Task: estimate the r²SCAN + spin-orbit coupling result for monoclinic AgRhF4 in P2_1/c (remark: The undoped crystal's own electrons and holes change the coefficient by 10 μV/K or more up to 10¹⁸ per cm³ at 600 K and up to 10¹⁹ at 900 K, and the second set's often at heavier doping and lower temperature too. Those values hang on the gap, and on giving electrons and holes the same relaxation time. r2SCAN usually makes a gap too narrow. HSE06 gives these bands a gap of 2.27 eV).
Answer: thermopower S (undoped, best-conducting direction, 600 K) 424 μV K⁻¹, thermopower S (undoped, best-conducting direction, 900 K) 202 μV K⁻¹, Seebeck coefficient α without doping (second most conductive axis, T = 600 K) -182 μV K⁻¹, Seebeck coefficient α without doping (second most conductive axis, T = 900 K) -179 μV K⁻¹, thermoelectric power of the undoped crystal along its least conducting principal axis at 600 K 57 μV K⁻¹ and thermoelectric power of the undoped crystal along its least conducting principal axis at 900 K 119 μV K⁻¹

Q: What does rVV10 give for rhombohedral ordered AlTe0.25Se0.25S0.5 in R3m?
A: The average volume per atom is 25.4 Å^3/atom.

Task: estimate the r²SCAN result for trigonal Y2Mg3Au4 in P-3m1.
Answer: elastic stiffness constant C11 130 GPa, elastic stiffness constant C12 66.7 GPa, elastic stiffness constant C13 64.8 GPa, elastic stiffness constant C33 75.3 GPa, elastic stiffness constant C44 23.1 GPa and elastic stiffness constant C14 18.2 GPa

Q: What does r²SCAN give for monoclinic Cd2(SO4)(OH)2 in C2/c?
A: The Froehlich coupling parameter of the electron polaron is 2.66, the electron-polaron binding energy E_b is 122 meV, the electron polaron mass is 0.73 m_0, the hole–LO-phonon Fröhlich coupling α_h is 5.60 and the averaged LO-phonon energy E_LO is 44 meV.

Task: estimate the r²SCAN result for 155Gd Mössbauer spectroscopy of hexagonal Gd3CoAl3Ge2 in P-62m.
Answer: Gd Mössbauer isomer shift with respect to a source in SmPd3 0.41 mm/s, Gd Mössbauer quadrupole coupling constant e²qQ -1.52 mm/s, principal component of the electric field gradient at the gadolinium site -3.45 ×10²¹ V/m² and asymmetry parameter of the electric field gradient at Gd 0.52

Q: What does r²SCAN give for a triclinic CuWO4(110) slab in P-1 (top layer O, then WO, from the bulk band edges)?
A: The surface ionization potential (IP) is 7.75 eV.

Task: estimate the r²SCAN+rVV10 result for CuScO2(11-22) (P6_3/mmc) covered by Sr2In2O5(100) (Ima2).
Answer: minimum atom–atom distance between film and substrate 1.84 Å

Q: What does r²SCAN+rVV10 shifted to the HSE06 gap give for rhombohedral Cs4La3NpS8 in R-3m?
A: The ordinary refractive index at 589 nm is 2.44 and the c-axis refractive index at 589 nm is 2.16.

Q: What does r²SCAN with HSE06 band edges give for a Sr_{Ag} center in orthorhombic Na3AgO2 in Ibam (in the growth that favours it most)?
A: The energy of formation for net charge +1 with the electron chemical potential at the VBM is 1.06 eV and the energy of formation for net charge 0 with the electron chemical potential at the VBM is 3.13 eV.

Q: What does r²SCAN give for orthorhombic Zr3Ni2 in Immm?
A: The E_form is -0.28 eV atom⁻¹.

Task: estimate the r²SCAN result for tetragonal Ti2VPt in P4_2/mmc.
Answer: plasma energy 3.26 eV, v_F,rms 2.50 ×10⁵ m/s, interconnect figure of merit ρλ 12.9 ×10⁻¹⁶ Ω m², lowest Drude plasma frequency 2.36 eV, maximum plasma energy ħω_p 3.63 eV and figure of merit ρλ along the optimal transport axis 10.8 ×10⁻¹⁶ Ω m²

Q: What does HSE06 + spin-orbit coupling give for electrons in AlPO4 in P6222?
A: The thermopower S with 1e+18 carriers/cm³ at 600 K is -502 μV K⁻¹, the thermopower S with 1e+19 carriers/cm³ at 600 K is -306 μV K⁻¹ and the thermopower S with 1e+20 carriers/cm³ at 600 K is -133 μV K⁻¹.

Q: What does r²SCAN give for rhombohedral Ag6TeF12 in R-3 (remark: has imaginary modes; may be too low, without LO-TO splitting)?
A: The highest phonon frequency ω_max is 421 cm^-1.

Task: estimate the HSE06 + spin-orbit coupling result for conduction electrons in orthorhombic CuPtPS2 in Cmc2_1.
Answer: thermopower S with 1e+18 carriers/cm³ at 300 K -502 μV K⁻¹, thermopower S with 1e+19 carriers/cm³ at 300 K -315 μV K⁻¹, thermopower S with 1e+20 carriers/cm³ at 300 K -177 μV K⁻¹ and thermopower S with 1e+21 carriers/cm³ at 300 K -78 μV K⁻¹

Q: What does r²SCAN give for tetragonal CaYAu2 in P4/mmm?
A: The abs. cross section per particle volume (small sphere in water, 400–700 nm) is 34 μm²/μm³ and the abs. cross section per particle volume (small sphere in water, 700–1350 nm) is 5.5 μm²/μm³.

Task: estimate the r²SCAN+SOC result for Sc5As3 in P63/mcm.
Answer: density of electronic states g(E) within roughly 0.4 eV on either side of the Fermi level 0.707 states/eV per atom

Task: estimate the r²SCAN + spin-orbit coupling result for monoclinic Ra2OAtF in C2/m.
Answer: r2SCAN E_g w/ SOC 2.63 eV

Q: What does HSE give for tetragonal Zn2GaPN4 in I-4 (+3% biaxial strain in the (001) plane)?
A: The lowest ω_opt(Γ) (< 0 if imaginary) is 173.9 cm^-1.

Q: What does r²SCAN give for tetragonal CoNi5Zn4 in P4/mmm?
A: The magnetization is 0.30 T and the spin polarisation at the Fermi level is -26 %.

Task: estimate the r²SCAN+rVV10 result for PbSc2HfO6 in R3.
Answer: conduction-band effective mass 1.07 m_0

Task: estimate the r²SCAN result for C14 HoMg2.
Answer: Ho 5d electron count per atom (filled states) 2.4 and centre of gravity of the occupied Ho 5d states with respect to the Fermi energy -1.19 eV

Q: What does r²SCAN+rVV10 give for In3SnS6 in P21/m?
A: The ρλ figure of merit along the worst transport axis is 381 ×10⁻¹⁶ Ω m².

Task: estimate the r²SCAN+rVV10 result for monoclinic KIn3Cl6 in P2_1/c.
Answer: electron effective mass m_n* (density of states) 5.0 m_0, 300 K effective density of conduction-band states N_C 2.8e+20 cm⁻³, splitting between the lowest and second-lowest conduction bands 0.00 eV, effective mass (holes) 3.0 m_0, hole DOS mass m_dh 4.0 m_0 and valence band effective density of states N_v at 300 K 2e+20 cm⁻³

Task: estimate the r²SCAN result for trigonal CaGeSeO6 in P312 (at 600 K).
Answer: lattice thermal conductivity along the a axis within a single 100 nm grain 6.3 W m-1 K-1, intragrain lattice thermal conductivity along b for a grain size of 100 nm 6.3 W m-1 K-1 and phonon thermal conductivity in the c direction inside one 100 nm grain 2.6 W m-1 K-1

Task: estimate the r²SCAN shifted to the HSE06 gap result for rhombohedral ordered KGa0.5Al0.5F3 in R-3.
Answer: n_∞ 1.54, electronic contribution to the dielectric constant 2.36, refractive index n (λ = 589 nm) 1.56, zero-frequency electronic birefringence Δn(0) 0.006, double refraction for 589 nm light 0.010 and Abbe coefficient 36

Task: estimate the r²SCAN result for monoclinic ordered BeSnAs1.5P0.5 in C2.
Answer: largest component of the Pockels tensor 1.36 pm/V, maximum electro-optic figure of merit n³r 51.2 pm/V and largest electro-optic n³r normalised to the permittivity along the field 3.99 pm/V

Task: estimate the r²SCAN+rVV10 result for triclinic C12H15Cl2CoN4O in P-1.
Answer: principal component of the electric field gradient at the cobalt site 4.72 ×10²¹ V/m², asymmetry parameter of the electric field gradient at Co 0.67, size of the Co NMR quadrupolar coupling C_Q 47.9 MHz, highest nuclear quadrupole resonance frequency of cobalt 9.78 MHz, principal component of the electric field gradient at the oxygen site -14.0 ×10²¹ V/m² and asymmetry parameter of the electric field gradient at O 0.85

Q: What does HSE06 + spin-orbit coupling give for p-type carriers in monoclinic Ca5Ge2N6 in C2/c?
A: The maximum power factor divided by relaxation time at 300 K is 8.8 ×10¹⁰ W/(m K² s), the maximum power factor divided by relaxation time at 600 K is 15 ×10¹⁰ W/(m K² s) and the maximum power factor divided by relaxation time at 900 K is 18 ×10¹⁰ W/(m K² s).

Task: estimate the GGA-PBEsol result for Cu2AgAu in P2/m (remark: without LO-TO splitting).
Answer: top zone-centre optical mode 224 cm^-1

Task: estimate the r²SCAN result for Rb2S2O3·H2O in C2/m.
Answer: E_form -1.47 eV atom⁻¹

Task: estimate the LDA result for cubic RuCu2Al in F-43m.
Answer: average volume per atom 12.1 Å^3/atom

Q: What does GGA-PBEsol give for rhombohedral Ga2AlB2P5 in R3m?
A: The bulk elastic modulus is 104 GPa.